HSE06 run on orthorhombic magnesium manganese oxide MgMn₄O₈ (Imm2) finished: net magnetic moment = 0.00 μB per formula unit
r2SCAN+rVV10 run on orthorhombic barium aluminum silicide BaAl₂Si₂ (Pnma) finished: net magnetic moment = 0.00 μB per formula unit
BLYP run on double perovskite InO₆ReSr₂ finished: net magnetic moment = 2.0 μB per formula unit
HSEsol run on PdPt2S3 (P42/mmc) finished: net magnetic moment = 0.00 μB per formula unit
r2SCAN+rVV10 run on Cr2Mo2Te5 (P-1) (remark: the magnetic order is undecided) finished: net magnetic moment = 6.8 μB per formula unit
SCAN run on hexagonal hafnium manganese tin germanide HfMn₆Sn₄Ge₂ (P6/mmm) (remark: another spin order may be lower) finished: net magnetic moment = 14.19 μB per formula unit
r2SCAN+D3(BJ) run on orthorhombic Ti-Zn-In compound Ti₃Zn₂In (Cmmm) (remark: another spin order may be lower) finished: net magnetic moment = 2.95 μB per formula unit
r2SCAN run on monoclinic Ti-Nb-Co-Ag compound TiNb₂Co₄Ag (C2/m) (remark: another spin order may be lower) finished: net magnetic moment = 3.19 μB per formula unit
PBEsol run on MgVI4 (R-3m) finished: net magnetic moment = 3.0 μB per formula unit
r2SCAN+U run on GdAg2FeO4 (P-3m1) finished: net magnetic moment = 0.00 μB per formula unit
r2SCAN run on hexagonal Ti-Pd-In compound TiPdIn (P-62m) (remark: doubtful; another spin order may be lower) finished: net magnetic moment = 0.68 μB per formula unit
r2SCAN run on La2Cu5Ge3 (Ibam) finished: net magnetic moment = 0.00 μB per formula unit